formula; space group; theory; maximum magnitude of the atomic-sphere moment μ(V) [Bohr magnetons]
TiVO3; P1; HSE06; 2.02